LDA run on TiOsTl2 [F-43m, #216] finished: density of states within about 0.2 eV of the Fermi level = 0.832 states/eV per atom, mean Fermi velocity = 2.864 10⁵ m/s
vdW-DF3-opt1 run on Ti3Ru4Ta [Pmmm, #47] finished: density of states within about 0.2 eV of the Fermi level = 0.475 states/eV per atom
r2SCAN+D3(BJ) run on ZrTe3 [Cmcm, #63], external pressure of 4.5 GPa finished: density of states within about 0.2 eV of the Fermi level = 0.260 states/eV per atom
r²SCAN run on Fe2Ga3 [P-3m1, #164], (0001)-oriented surface, 19.5 Å thick layer finished: density of states within about 0.2 eV of the Fermi level = 0.384 states/eV per atom, spin polarisation near the Fermi level = -10.60 %, largest spin moment on one atom = 2.749 μB